Simulation summary

r²SCAN run on AgCu (space group Pmma, no. 51) finished: formation enthalpy = 0.12 eV/atom
r²SCAN run on Ba2MoN3 (space group Cmce) finished: formation enthalpy = -1.00 eV/atom
r²SCAN run on HgCu₂O₄ (space group I4₁/amd, no. 141) finished: formation enthalpy = -0.52 eV/atom
PBEsol run on Ag2ZnSiS4 (space group Pc) finished: formation enthalpy = -0.51 eV/atom
HSE06 run on AlPdZr₂ (space group P4/mmm, no. 123) (remark: doubtful: it includes the strain energy of another functional's geometry) finished: formation enthalpy = -0.60 eV/atom
r²SCAN run on Rb₂Sb₂OF₁₀ (space group P2₁/c, no. 14) finished: formation enthalpy = -2.70 eV/atom
r²SCAN run on EuNaAsS₄ (space group Ama2, no. 40) finished: formation enthalpy = -1.13 eV/atom
r²SCAN run on FeSc₃ (space group Cmcm, no. 63) finished: formation enthalpy = 0.02 eV/atom
r²SCAN run on Sc2ZrIr9 (space group P4/mmm) finished: formation enthalpy = -0.70 eV/atom
r2SCAN+U run on NiCu₃F₆ (space group C2/m, no. 12) finished: formation enthalpy = -1.67 eV/atom
optB88-vdW run on AuSr₂ (space group Pnnm, no. 58) (remark: doubtful: it includes the strain energy of another functional's geometry) finished: formation enthalpy = -0.61 eV/atom
WC run on Li3NbO4 (space group C2/m) finished: formation enthalpy = -2.51 eV/atom
r2SCAN+rVV10 run on Np₂Cs₂S₅ (space group Cmce, no. 64) finished: formation enthalpy = -1.75 eV/atom
PBEsol run on Ba2MgRh (space group R3m) finished: formation enthalpy = -0.16 eV/atom
r2SCAN+U+rVV10 run on TiLi₆I₈ (space group R3̄m, no. 166) finished: formation enthalpy = -1.29 eV/atom
r²SCAN run on Li₄K₂SbAs (space group Pmm2, no. 25) finished: formation enthalpy = -0.70 eV/atom
LDA run on Al₄ScY₃O₁₂ (space group Pm, no. 6) (remark: doubtful: it includes the strain energy of another functional's geometry) finished: formation enthalpy = -3.70 eV/atom
BEEF-vdW run on CoMoSe4 (space group P2/c) finished: formation enthalpy = -0.23 eV/atom
LDA run on Au₈TaZr (space group Cmmm, no. 65) finished: formation enthalpy = -0.18 eV/atom
HSE06 run on BiZnK₂Cs₂P (space group R3m, no. 160) finished: formation enthalpy = -0.40 eV/atom
r²SCAN run on HfY₂K₃S₆ (space group C2/m, no. 12) finished: formation enthalpy = -2.00 eV/atom
r2SCAN+rVV10 run on Y₂Ge₂N₄Se (space group P3̄, no. 147) finished: formation enthalpy = -1.15 eV/atom
LAK run on Al₂NiRuTi₂ (space group P6̄m2, no. 187) (remark: doubtful: it includes the strain energy of another functional's geometry) finished: formation enthalpy = -0.51 eV/atom
PBEsol run on AlInPt₂Mg₄ (space group P6̄m2, no. 187) finished: formation enthalpy = -0.60 eV/atom
r²SCAN run on NaBO₂ (space group R3̄c, no. 167) finished: formation enthalpy = -2.44 eV/atom [experimental value: formation enthalpy -977 kJ/mol (298 K)]
PBEsol run on Sn₅Al₃Ir₈Ta₈Li₃ (space group Pmm2, no. 25) finished: formation enthalpy = -0.57 eV/atom
r²SCAN run on CrAlMgS₄ (space group Imma, no. 74) finished: formation enthalpy = -1.32 eV/atom
optPBE-vdW run on BaHOBr (space group P63mc) finished: formation enthalpy = -2.21 eV/atom
r²SCAN run on Zn₄AgRh₃ (space group P4/mmm, no. 123) finished: formation enthalpy = -0.40 eV/atom
r2SCAN+U run on CaFe3Si4O12 (space group C2) finished: formation enthalpy = -2.70 eV/atom
r²SCAN run on Zr5Ge2Te2 (space group Cmce) finished: formation enthalpy = -0.93 eV/atom
RPA@PBEsol run on In₂Au₂Co (space group P3m1, no. 156) (remark: doubtful: it includes the strain energy of another functional's geometry) finished: formation enthalpy = -0.01 eV/atom